Simulation summary

With r²SCAN, we obtain for BaSc$_{15}$C$_{10}$ (space group Im-3m) a unit-cell volume (Z = 2) of 863.7 Å³ and a volume per atom of 16.61 Å³.

With r2SCAN+rVV10, we obtain for C$_{5}$H$_{10}$N$_{2}$O (space group Cc) a unit-cell volume (Z = 4) of 617.0 Å³.

With PBEsol, we obtain for In2GaAs3 (space group C2221) a unit-cell volume (Z = 4) of 630.7 Å³.

With r²SCAN, we obtain for Ti$_{2}$NbSn (space group Cmcm) a unit-cell volume of 287.7 Å³ and a number of formula units Z of 4.

Calculations on beta-brass (CuZn) with PBE yield a unit-cell volume (Z = 1) of 26.07 Å³.

Calculations on PoSe2 (space group P-1) with HSE06+D3(BJ) yield a unit-cell volume (3 atoms) of 81.07 Å³.

Calculations on lithium zinc phosphide (space group F-43m) with WC yield a unit-cell volume of 186.0 Å³ and a number of formula units Z of 4.

Calculations on Ge4SSe3 (space group Cc) with r2SCAN+rVV10 yield a unit-cell volume of 733.3 Å³ and a number of formula units Z of 4.

Calculations on Au$_{2}$Ni$_{3}$Sn$_{2}$ (space group R-3m) with PBEsol yield a unit-cell volume (hexagonal axes) of 324.1 Å³ and a number of formula units Z of 3.

Calculations on LiTaRuSn (space group F-43m) with PET-MAD-S 1.6+D3(BJ) (machine-learned potential) yield a unit-cell volume (16 atoms) of 243.8 Å³ and a volume per atom of 15.24 Å³.

With r²SCAN, we obtain for Ba$_{4}$CaPa$_{3}$O$_{12}$ (space group Im-3m) a unit-cell volume (Z = 2) of 699.2 Å³.

Calculations on AgZnInTe$_{3}$ (space group Cm) with r2SCAN+rVV10 yield a unit-cell volume (12 atoms) of 379.9 Å³ and a volume per atom of 31.66 Å³.

Calculations on AuPdIn (space group F-43m) with PBEsol yield a unit-cell volume (Z = 4) of 245.0 Å³.

Calculations on Ti4O3N2 (space group P4/nmm) with r²SCAN yield a unit-cell volume of 710.6 Å³, a number of formula units Z of 8 and a volume per atom of 9.870 Å³.

With r2SCAN+rVV10, we obtain for BaTeI (space group P2$_{1}$/c) a unit-cell volume of 472.1 Å³, a number of formula units Z of 4 and a volume per atom of 39.34 Å³.

With r²SCAN, we obtain for NiVTe$_{2}$ (space group Pmna) a unit-cell volume of 369.0 Å³ and a number of atoms in the cell of 16.

With r²SCAN, we obtain for ScHf$_{3}$N$_{5}$ (space group P-1) a unit-cell volume (Z = 2) of 229.9 Å³.

With PBEsol, we obtain for Sr$_{2}$CdTeS$_{6}$ (space group I4/m) a unit-cell volume of 483.7 Å³ and a number of atoms in the cell of 20.

Calculations on Mg$_{4}$PdCu$_{2}$ (space group R-3m) with r²SCAN yield a unit-cell volume (hexagonal axes, Z = 3) of 361.4 Å³.

Calculations on H$_{2}$InCl$_{5}$ (space group P1) with MACE-MPA-0+D3(BJ) (machine-learned potential) yield a unit-cell volume of 208.7 Å³ and a number of formula units Z of 1.

With PBE, we obtain for ZrTiPt$_{2}$Si$_{2}$ (space group Pmn2$_{1}$) a unit-cell volume of 189.6 Å³ and a number of atoms in the cell of 12.

With r2SCAN+rVV10, we obtain for AuIn31P31I (space group R3m) a unit-cell volume (hexagonal axes, 192 atoms) of 4938 Å³.

With PET-OMat-S (machine-learned potential), we obtain for Sn$_{4}$S$_{3}$Se (space group C2/m) a unit-cell volume of 410.7 Å³ and a number of atoms in the cell of 16.

Calculations on K$_{2}$Na$_{2}$OI$_{2}$ (space group I4/mmm) with PBEsol yield a unit-cell volume (Z = 2) of 421.4 Å³ and a volume per atom of 30.10 Å³.